Computed values

[r2SCAN with HSE06's shift] non-crystalline (Ta2O5)0.352(Y2O3)0.287(HfO2)0.361 (remark: a learned potential made the glass): calculated Tauc-plot optical bandgap = 4.907 eV, refractive index (633 nm) = 2.079
[r2SCAN with HSE06's shift] non-crystalline (ZrO2)0.55(SiO2)0.36(HfO2)0.09 (remark: a learned potential made the glass): calculated Tauc-plot optical bandgap = 5.413 eV, refractive index (633 nm) = 1.923
[r2SCAN with HSE06's shift] non-crystalline Ge18As11Te53Se18 (at.%) (remark: a learned potential made the glass; this method failed a lab check: Tauc gap, between like materials): calculated Tauc-plot optical bandgap = 0.894 eV
[r2SCAN with HSE06's shift] amorphous Sb25Ge15Te31Se29 (remark: a learned potential made the glass; this method failed a lab check: Tauc gap, between like materials): calculated Tauc-plot optical bandgap = 0.840 eV
[r2SCAN with HSE06's shift] non-crystalline (SiO2)0.901(Y2O3)0.099 (remark: a learned potential made the glass): calculated Tauc-plot optical bandgap = 6.720 eV, refractive index (633 nm) = 1.563
[r2SCAN with HSE06's shift] non-crystalline Ge22As29Sb10Te39 (at.%) (remark: a learned potential made the glass; this method failed a lab check: Tauc gap, between like materials): calculated Tauc-plot optical bandgap = 0.551 eV
[r2SCAN with HSE06's shift] non-crystalline (SiO2)0.864(B2O3)0.136 (remark: a learned potential made the glass): calculated Tauc-plot optical bandgap = 8.233 eV, refractive index (633 nm) = 1.467
[r2SCAN with HSE06's shift] amorphous Ga22Sb6Te72 (remark: a learned potential made the glass; this method failed a lab check: Tauc gap, between like materials): calculated Tauc-plot optical bandgap = 0.828 eV
[r2SCAN with HSE06's shift] amorphous Si69Ca22Al9 oxynitride with 62% N (remark: a learned potential made the glass): calculated Tauc-plot optical bandgap = 4.634 eV, refractive index (633 nm) = 1.869
[r2SCAN with HSE06's shift] non-crystalline Ga27Ge8Sb10Te55 (at.%) (remark: a learned potential made the glass; this method failed a lab check: Tauc gap, between like materials): calculated Tauc-plot optical bandgap = 0.704 eV
[r2SCAN with HSE06's shift] non-crystalline (Ta2O5)0.59(Al2O3)0.28(Bi2O3)0.13 (remark: a learned potential made the glass): calculated Tauc-plot optical bandgap = 4.620 eV, refractive index (633 nm) = 2.008
[r2SCAN with HSE06's shift] non-crystalline Al0.58Sr0.42O0.618N0.448 (remark: a learned potential made the glass): calculated Tauc-plot optical bandgap = 3.196 eV, refractive index (633 nm) = 1.939
[r2SCAN with HSE06's shift] non-crystalline Ge32Te58Se10 (at.%) (remark: a learned potential made the glass; this method failed a lab check: Tauc gap, between like materials): calculated Tauc-plot optical bandgap = 0.642 eV
[r2SCAN with HSE06's shift] amorphous Al74B26 oxynitride with 22% N (remark: a learned potential made the glass): calculated Tauc-plot optical bandgap = 5.495 eV, refractive index (633 nm) = 1.726
[r2SCAN with HSE06's shift] non-crystalline (Al2O3)0.65(Na2O)0.35 (remark: a learned potential made the glass): calculated Tauc-plot optical bandgap = 5.090 eV, refractive index (633 nm) = 1.578
[r2SCAN with HSE06's shift] amorphous Si66Al17B17 oxynitride with 54% N (remark: a learned potential made the glass): calculated Tauc-plot optical bandgap = 5.107 eV, refractive index (633 nm) = 1.800
[r2SCAN with HSE06's shift] non-crystalline Ge40As13Se23S24 (at.%) (remark: a learned potential made the glass; this method failed a lab check: Tauc gap, between like materials): calculated Tauc-plot optical bandgap = 1.183 eV
[r2SCAN with HSE06's shift] non-crystalline Ge32Si18Te50 (at.%) (remark: a learned potential made the glass; this method failed a lab check: Tauc gap, between like materials): calculated Tauc-plot optical bandgap = 0.734 eV
[r2SCAN with HSE06's shift] amorphous Si74Al15Ti11 oxide (remark: a learned potential made the glass): calculated Tauc-plot optical bandgap = 4.519 eV, refractive index (633 nm) = 1.569